Simulation summary

| Crystal | Space group | System | Theory | Remark | Result |
|---|---|---|---|---|---|
| EuCo₂P₂ | #139 | - | r2SCAN | - | volume scaling exponent of the magnetic moment -0.31; inverse volume compressibility 73.0 GPa |
| KGaTe₂ | #122 | - | r2SCAN | - | theoretical density 4.15 g/cm³; ΔE vs. competing phases 35 meV per atom; cohesive energy 2.87 eV per atom |
| SrAlF₅ | #14 | point defect Sm(Sr), site 4e at 0.18 0.22 0.36, in the growth that favours it most | r²SCAN with HSE06 band edges | - | E_form (E_F at midgap) -1.31 eV |
| Y₂Co₂Zn | #127 | - | r2SCAN | - | Fermi-level density of states 0.84 per eV per atom |
| BaMgO₂ | #129 | point defect Li(Mg) | r²SCAN with HSE06 band edges | further charges may be stable | ZPL (e⁻ capture at q = 0) 2.98 eV; E_rel (e⁻ capture at q = 0) 0.78 eV; mean phonon energy of the q → q − 1 electron-capture transition with q = 0 59 meV; lower limit of the Huang-Rhys parameter for electron capture at q = 0 13.2; classical CC-diagram barrier to nonradiative electron trapping by a defect of charge 0 1.56 eV; emission peak energy for radiative electron capture in charge state 0 2.20 eV |
| NaOsF₆ | #225 | - | r2SCAN | - | average spin moment per Os atom including induced moments 3 μB |
| Ti₆BeSb₂ | #189 | - | r2SCAN | - | small-sphere absorption in water over the 400–700 nm range 14 μm²/μm³; small-sphere absorption in water over the 700–1350 nm range 4.6 μm²/μm³ |
| ordered Hf₀.₅Zr₀.₅Al₂ | #216 | - | LDA | - | spectral reflectance at 589 nm 60.01 %; index of refraction n for 589 nm light 4.117; optical constant k at λ = 589 nm 3.873; index of refraction n for 193 nm light 1.289; optical constant k at λ = 193 nm 2.653 |
| CuAlSeS | I212121 | Yb on Cu's site | r²SCAN with HSE06 band edges | further charges may be stable | zero-phonon line (ZPL) for hole capture at q = -1 2.30 eV; relaxation energy for hole capture in charge state -1 0.54 eV; average vibrational quantum for hole capture by a center of charge -1 27 meV; classical NMP hole-capture barrier (initial charge state -1) 1.43 eV; luminescence peak if a centre of charge -1 captures a hole radiatively 1.76 eV; luminescence band width at 300 K for capture of a hole by the defect with charge -1 0.41 eV |
| La₃AuGa₂ | #123 | - | r2SCAN | - | unscreened Drude plasma frequency ħω_p 3.61 eV; lowest bare plasma energy over all polarisations 3.51 eV; lowest bulk plasmon energy 12.21 eV; localized surface plasmon resonance quality factor −ε_1/ε_2 at 633 nm 0.31; solar absorptance α_s (opaque) 38 %; fraction of daylight transmitted by a 10-nm-thick film 22 % |
| paramontroseite VO₂ | - | - | r²SCAN+U | - | current spin polarization P (maximized over direction) 0.00 %; maximal altermagnetic spin-splitting energy 0.00 eV; average AM spin splitting 0.000 eV; energy gain of the most stable altermagnetic configuration over the lowest non-altermagnetic one -14.6 meV per magnetic atom |
| Ti₁₀VBi₅ | #97 | - | r2SCAN | - | average Bader volume of Ti 14.0 Å^3; average Bader volume of V 18.3 Å^3; average Bader volume of Bi 30.6 Å^3 |
| C₄H₁₄Cl₂N₂Pd | #14 | - | r²SCAN+rVV10 | - | average net Bader charge per N atom -1.05 e; average net Bader charge per H atom 0.10 e; average net Bader charge per Pd atom 0.70 e; average net Bader charge per C atom 0.29 e; average net Bader charge per Cl atom -0.59 e |
| AgSnO(PO₄) | #15 | point defect V(O), site 8f at 0.18 0.42 0.9, in equilibrium with the phases into which the crystal would decompose | r²SCAN with HSE06 band edges | further charges may be stable | defect formation energy at the valence band maximum (q = +2) 0.12 eV; defect formation energy at the valence band maximum (q = +1) 2.30 eV; defect formation energy at the valence band maximum (q = 0) 3.75 eV; defect formation energy at the valence band maximum (q = -1) 6.90 eV; defect formation energy at the valence band maximum (q = -2) 9.97 eV |
| PrOBr | #129 | point defect O(Br) | r²SCAN+rVV10 with HSE06 band edges | - | ZPL (e⁻ capture at q = 0) 3.45 eV; E_rel (e⁻ capture at q = 0) 1.23 eV; mean phonon energy of the q → q − 1 electron-capture transition with q = 0 37 meV; lower limit of the Huang-Rhys parameter for electron capture at q = 0 33.4; emission peak energy for radiative electron capture in charge state 0 2.23 eV |
| AlAsS₃ | #12 | - | r²SCAN+rVV10 | elastically unstable | theoretical density 3.03 g/cm³ |